First-principles data

When hole-type charge carriers in AgBiOS [P4/nmm, tetragonal] is calculated with HSE06 + spin-orbit coupling, the Seebeck coefficient at 900 K and a carrier concentration of 1e+18 cm⁻³ is 706 uV/K, the Seebeck coefficient at 900 K and a carrier concentration of 1e+19 cm⁻³ is 534 uV/K, the Seebeck coefficient at 900 K and a carrier concentration of 1e+20 cm⁻³ is 338 uV/K and the Seebeck coefficient at 900 K and a carrier concentration of 1e+21 cm⁻³ is 158 uV/K.
When Tl2SnSeS [P2_1/m, monoclinic] is calculated with r²SCAN+rVV10, the volume is 30 Å3/atom.
We ran r²SCAN on Sc6Fe16Si7 [I4/mmm, tetragonal] and found that its ρ is 5.71 g cm⁻³, its E_hull (compound itself excluded from the hull) is 54 meV/atom, its cohesive energy (E_coh) is 4.89 eV atom⁻¹ and its electronic density of states at the Fermi level N(E_F) is 0.74 per eV per atom.
We ran HSE on O-site Cl in RbYO2 [R-3m, rhombohedral] and found that its (1+/0) thermodynamic transition level above the valence band edge is 5.12 eV and its (1+/0) thermodynamic transition level below the conduction band edge is 0.04 eV.
We ran HSE on C11H13BrO3 [C2, monoclinic] and found that its calculated E_g^dir is 5.06 eV and its calculated band gap with SOC is 5.05 eV.
We ran r²SCAN on La6UO12 [R-3] and found that its closest U–O contact distance is 2.10 Å and its closest La–O contact distance is 2.36 Å.
When Hf2WIrO8 [Cmm2, orthorhombic] is calculated with HISS, the calculated band gap is 0.0 eV.
We ran r²SCAN on La2PdCu [Amm2, orthorhombic] and found that its interband ε_2 at 0.5 eV is 72, its interband ε_2 at 0.75 eV is 45, its interband ε_2 at 1 eV is 30, its interband ε_2 at 1.25 eV is 23, its interband ε_2 at 1.5 eV is 17 and its interband ε_2 at 2 eV is 13.
We ran r²SCAN on Zr3RhPd2Zn3 [P-62m, hexagonal] and found that its closest Rh–Zn contact distance is 2.62 Å, its closest Pd–Zn contact distance is 2.65 Å and its closest Zr–Rh contact distance is 2.78 Å.
We ran r²SCAN on ScMg2In4 [Cmmm, orthorhombic] and found that its D(E_F) is 0.38 per eV per atom.
When TlLa3O6 [Cmc2_1, orthorhombic] is calculated with HSE, the calculated band gap is 3.2 eV.
We ran r²SCAN+rVV10 on SrSnI4 [C2/m, monoclinic] and found that its valence band DOS mass is 2.4 mₑ, its valence-band effective DOS at 300 K is 9.2e+19 cm⁻³ and its splitting of the top two valence bands is 0.85 eV.
We ran r²SCAN+rVV10 on a Zr(10-11) (P6_3/mmc)/SiC(110) (F-43m) junction and found that its shortest distance across the interface is 2.17 Å and its interface dipole potential step ΔV is -1.34 eV.
We ran HSE on SrPt2B2C [I4/mmm] (remark: doubtful: it includes the strain energy of another functional's geometry) and found that its formation energy from the elements is -0.5 eV atom⁻¹.
We ran r²SCAN+rVV10 on a CuAlS2(110) (I-42d)/Cu2O(110) (Pn-3m) junction and found that its shortest distance across the interface is 1.79 Å.
When EuPb2P2 [R-3m] is calculated with r²SCAN+rVV10, the calculated band gap with SOC is 0.00 eV.
When Na2Zn2O3 [P4_32_12, tetragonal] is calculated with r²SCAN, the energy above the hull (EAH) is 0.0 meV/atom, the cohesive energy (E_coh) is 3.53 eV atom⁻¹ and the ρ is 4.21 g cm⁻³.
When stannite Cu2HgGeS4 [I-42m] (+2.25% shear strain between [001] and [110]) is calculated with r²SCAN (remark: without LO-TO splitting), the maximum zone-center phonon frequency (no LO-TO splitting) is 373 cm-1.
When Ti8ON7 [Fm-3m, cubic] is calculated with r²SCAN, the bulk resistivity at room temperature is 32 uOhm cm.
When the (100) surface of HfPt2Si2 [I4/mmm] (7.9 Å film) is calculated with HSE (remark: doubtful: it includes the strain energy of another functional's geometry), the E_surf is 1.5 J/m².
When ordered Cs0.5Rb1.5WS4 [P-3m1, trigonal] is calculated with r²SCAN+rVV10, the energy above the hull (EAH) is 104 meV/atom, the cohesive energy (E_coh) is 4.27 eV atom⁻¹, the ρ is 3.36 g cm⁻³ and the E_form (SOC) is -1.068 eV atom⁻¹.
When C2H12F6N6Zr [P-1, triclinic] is calculated with r²SCAN+rVV10, the volume is 9 Å3/atom.
When a Sr2NBr(10-14) (R-3m)/Pb2O3(10-1) (P2_1/c) junction is calculated with r²SCAN+rVV10, the work of separation is 1.31 J/m², the shortest distance across the interface is 1.48 Å and the interface dipole potential step ΔV is -1.68 eV.
When BaFe2C2 [I4/mmm, tetragonal] is calculated with MACE-MPA-0 (machine-learned potential), the lowest Γ-point phonon frequency excluding acoustic modes (imaginary reported as negative) is 59.37 cm-1.
We ran HSE06 + spin-orbit coupling on hole-type charge carriers in PNF2 [Cmc2_1, orthorhombic] and found that its Seebeck coefficient at 600 K and a carrier concentration of 1e+18 cm⁻³ is 852 uV/K, its Seebeck coefficient at 600 K and a carrier concentration of 1e+19 cm⁻³ is 654 uV/K, its Seebeck coefficient at 600 K and a carrier concentration of 1e+20 cm⁻³ is 456 uV/K and its Seebeck coefficient at 600 K and a carrier concentration of 1e+21 cm⁻³ is 258 uV/K.
When Y2CuIn3 [P3m1, trigonal] is calculated with r²SCAN, the CIELAB lightness L* is 78, the color coordinate a* is 2, the CIELAB b* is 4 and the chroma in the CIE L*a*b* colour space is 4.
When Mg2CdZn2Se5 [Imm2] is calculated with r²SCAN, the r2SCAN band gap without spin-orbit coupling is 2.00 eV.
We ran r²SCAN on VMnC [Pmn21] and found that its ρ is 6.11 g cm⁻³, its E_hull (compound itself excluded from the hull) is 154 meV/atom, its cohesive energy (E_coh) is 5.44 eV atom⁻¹ and its electronic density of states at the Fermi level N(E_F) is 0.44 per eV per atom.
When hole self-trapping in kyanite (Al2SiO5) [P-1, triclinic] is calculated with r²SCAN, the polaron self-trapping energy is 0.80 eV, the height of the level above the top of the valence band is 2.26 eV, the lattice deformation energy is 1.46 eV and the barrier height for site-to-site hopping is 0.43 eV.
When Y9Ga5S21 [R3, rhombohedral] is calculated with r²SCAN, the formation energy from the elements is -1.8 eV atom⁻¹.
When a small electron polaron in trigonal SbI3 is calculated with r²SCAN+rVV10, the polaron self-trapping energy is 0.41 eV, the depth of the level below the bottom of the conduction band is 1.09 eV, the lattice deformation energy is 0.68 eV and the barrier height for site-to-site hopping is 0.07 eV.
When SnSeO [P31] (+1% biaxial strain in the (0001) plane) is calculated with mBJ, the harmonic mean of the directional hole effective masses is 1.823 mₑ.